First-principles data

When electron carriers in Be4Si2O9H2 [Cmc21] is calculated with HSE06 + spin-orbit coupling, the highest power factor over relaxation time (300 K) is 3.0 ×10¹⁰ W/(m K² s), the highest power factor over relaxation time (600 K) is 8.3 ×10¹⁰ W/(m K² s) and the highest power factor over relaxation time (900 K) is 15 ×10¹⁰ W/(m K² s). We ran HSE06 + spin-orbit coupling on holes in ordered PbZr0.75Ti0.25O3 [Pm] and found that its highest power factor over relaxation time (300 K) is 8.5 ×10¹⁰ W/(m K² s), its highest power factor over relaxation time (600 K) is 25 ×10¹⁰ W/(m K² s) and its highest power factor over relaxation time (900 K) is 44 ×10¹⁰ W/(m K² s). When electron carriers in Pt2ZrMgSb2 [I-42d] is calculated with r2SCAN + spin-orbit coupling (remark: The undoped crystal's own electrons and holes change the coefficient by 10 μV/K or more up to 10¹⁸ per cm³ at 600 K and up to 10¹⁹ at 900 K, and the second set's often at heavier doping and lower temperature too. Those values, of which some even have their sign reversed, hang on the gap, and on giving electrons and holes the same relaxation time. HSE06 gives these bands a gap of 0.46 eV), the highest power factor over relaxation time (300 K) is 7.2 ×10¹⁰ W/(m K² s), the highest power factor over relaxation time (600 K) is 23 ×10¹⁰ W/(m K² s) and the highest power factor over relaxation time (900 K) is 37 ×10¹⁰ W/(m K² s). We ran r2SCAN + spin-orbit coupling on holes in CuAu-ordered InCuTe2 [P-4m2] (remark: The undoped crystal's own electrons and holes change the coefficient by 10 μV/K or more up to 10¹⁸ per cm³ at 300 K, up to 10¹⁹ at 600 K and up to 10²⁰ at 900 K, and the second set's often at heavier doping and lower temperature too. Those values, of which some even have their sign reversed, hang on the gap, and on giving electrons and holes the same relaxation time. r2SCAN usually makes a gap too narrow. HSE06 gives these bands a gap of 0.63 eV) and found that its highest power factor over relaxation time (with a coefficient of at least 100 microvolt per K, 600 K) is 16 ×10¹⁰ W/(m K² s). We ran HSE06 + spin-orbit coupling on holes in Ba2SrS3 [Immm] and found that its highest power factor over relaxation time (300 K) is 26 ×10¹⁰ W/(m K² s), its highest power factor over relaxation time (600 K) is 66 ×10¹⁰ W/(m K² s) and its highest power factor over relaxation time (900 K) is 92 ×10¹⁰ W/(m K² s). We ran HSE06 + spin-orbit coupling on holes in BeSe [P42/mnm] and found that its highest power factor over relaxation time (with a coefficient of at least 100 microvolt per K, 300 K) is 5.8 ×10¹⁰ W/(m K² s) and its highest power factor over relaxation time (with a coefficient of at least 100 microvolt per K, 600 K) is 19 ×10¹⁰ W/(m K² s). When electrons in Ge5Si11 [P1] is calculated with r2SCAN + spin-orbit coupling (remark: The undoped crystal's own electrons and holes change the coefficient by 10 μV/K or more up to 10¹⁹ per cm³ at 900 K, and the second set's often at heavier doping and lower temperature too. Those values hang on the gap, and on giving electrons and holes the same relaxation time. r2SCAN usually makes a gap too narrow. HSE06 gives these bands a gap of 1.03 eV), the highest power factor over relaxation time (300 K) is 16 ×10¹⁰ W/(m K² s), the highest power factor over relaxation time (600 K) is 36 ×10¹⁰ W/(m K² s) and the highest power factor over relaxation time (900 K) is 58 ×10¹⁰ W/(m K² s). When electrons in Pb7SnTe8 [Fm-3m] is calculated with r2SCAN + spin-orbit coupling (remark: The undoped crystal's own electrons and holes change the coefficient by 10 μV/K or more up to 10¹⁸ per cm³ at 300 K, up to 10¹⁹ at 600 K and up to 10¹⁹ at 900 K, and the second set's often at heavier doping and lower temperature too. Those values hang on the overlap, and on giving electrons and holes the same relaxation time. r2SCAN can close a real gap. HSE06 gives these bands no gap), the highest power factor over relaxation time (300 K) is 5.4 ×10¹⁰ W/(m K² s), the highest power factor over relaxation time (600 K) is 23 ×10¹⁰ W/(m K² s) and the highest power factor over relaxation time (900 K) is 54 ×10¹⁰ W/(m K² s). We ran HSE06 + spin-orbit coupling on holes in KLaSi(CN2)4 [P21212] and found that its highest power factor over relaxation time (300 K) is 8.3 ×10¹⁰ W/(m K² s), its highest power factor over relaxation time (600 K) is 13 ×10¹⁰ W/(m K² s) and its highest power factor over relaxation time (900 K) is 14 ×10¹⁰ W/(m K² s). We ran HSE06 + spin-orbit coupling on electrons in Sn3(PO4)F3 [R3] and found that its highest power factor over relaxation time (300 K) is 27 ×10¹⁰ W/(m K² s), its highest power factor over relaxation time (600 K) is 49 ×10¹⁰ W/(m K² s) and its highest power factor over relaxation time (900 K) is 56 ×10¹⁰ W/(m K² s). We ran HSE06 + spin-orbit coupling on electron carriers in cotunnite-type PbF2 and found that its highest power factor over relaxation time (with a coefficient of at least 100 microvolt per K, 300 K) is 14 ×10¹⁰ W/(m K² s). We ran HSE06 + spin-orbit coupling on holes in Na2ThF6 [P321] and found that its highest power factor over relaxation time (300 K) is 14 ×10¹⁰ W/(m K² s), its highest power factor over relaxation time (600 K) is 20 ×10¹⁰ W/(m K² s) and its highest power factor over relaxation time (900 K) is 21 ×10¹⁰ W/(m K² s). We ran r2SCAN + spin-orbit coupling on electron carriers in ZrBaO3 [Imma] and found that its highest power factor over relaxation time (300 K) is 13 ×10¹⁰ W/(m K² s), its highest power factor over relaxation time (600 K) is 42 ×10¹⁰ W/(m K² s) and its highest power factor over relaxation time (900 K) is 80 ×10¹⁰ W/(m K² s). When holes in Zn4NaAs3 [R-3m] is calculated with r2SCAN + spin-orbit coupling (remark: The undoped crystal's own electrons and holes change the coefficient by 10 μV/K or more up to 10¹⁹ per cm³ at 600 K and up to 10²⁰ at 900 K, and the second set's often at heavier doping and lower temperature too. Those values, of which some even have their sign reversed, hang on the gap, and on giving electrons and holes the same relaxation time. r2SCAN usually makes a gap too narrow. HSE06 gives these bands a gap of 0.66 eV), the highest power factor over relaxation time (with a coefficient of at least 100 microvolt per K, 300 K) is 3.3 ×10¹⁰ W/(m K² s) and the highest power factor over relaxation time (with a coefficient of at least 100 microvolt per K, 900 K) is 26 ×10¹⁰ W/(m K² s). When electron carriers in Sr5P4 [Cmce] is calculated with r2SCAN + spin-orbit coupling (remark: The undoped crystal's own electrons and holes change the coefficient by 10 μV/K or more up to 10¹⁸ per cm³ at 900 K, and the second set's often at heavier doping and lower temperature too. Those values hang on the gap, and on giving electrons and holes the same relaxation time. r2SCAN usually makes a gap too narrow. HSE06 gives these bands a gap of 1.49 eV), the highest power factor over relaxation time (300 K) is 39 ×10¹⁰ W/(m K² s), the highest power factor over relaxation time (600 K) is 56 ×10¹⁰ W/(m K² s) and the highest power factor over relaxation time (900 K) is 63 ×10¹⁰ W/(m K² s). We ran r2SCAN + spin-orbit coupling on electron carriers in Ga2Ca5Sb6 [Pbam] (remark: The undoped crystal's own electrons and holes change the coefficient by 10 μV/K or more up to 10¹⁹ per cm³ at 300 K, up to 10²⁰ at 600 K and up to 10²⁰ at 900 K, and the second set's often at heavier doping and lower temperature too. Those values hang on the gap, and on giving electrons and holes the same relaxation time. r2SCAN usually makes a gap too narrow. HSE06 gives these bands a gap of 0.30 eV) and found that its highest power factor over relaxation time (with a coefficient of at least 100 microvolt per K, 900 K) is 13 ×10¹⁰ W/(m K² s).